compound	space group	functional	hydrostatic bulk modulus [GPa]
SrSbS3	C2/m, #12	r2SCAN+rVV10	28.3